First-principles data

- Dy(HCO2)3 (dysprosium formate) (R3m, #160): r2SCAN bulk modulus 95 GPa
- Ba2Pd3PtGa4 (P-4m2, #115): r2SCAN bulk modulus 76 GPa
- Mg8Rh2Ag (C2/m): r2SCAN bulk modulus 61 GPa
- TaNb2Rh3 (P4/mmm, #123): MACE-MPA-0 (machine-learned potential) bulk modulus 220 GPa
- La3AlTiSe7 (P63): r2SCAN+rVV10 bulk modulus 52 GPa
- Ta2WCo9 (P-3m1, #164): PET-OMat-S (machine-learned potential) bulk modulus 230 GPa
- YMnSe3 (Pnma, #62): r2SCAN bulk modulus 73 GPa
- Hf2InSb3 (P-4m2, #115): r2SCAN bulk modulus 95 GPa
- Sc2TiC2 (P-3m1, #164): r2SCAN bulk modulus 112 GPa
- Rh2IrS6 (C2/m, #12): r2SCAN bulk modulus 122 GPa
- Ba5Pd2Au (I4/mcm, #140): r2SCAN bulk modulus 24 GPa
- TaVSi2As2 (P4mm, #99): r2SCAN bulk modulus 162 GPa